DFT-r2SCAN gives Sr3Ga2Sn2 (Immm) a mean Bader charge (Sr) of 1.35 e, a mean Bader charge (Ga) of -0.65 e and a mean Bader charge (Sn) of -1.37 e.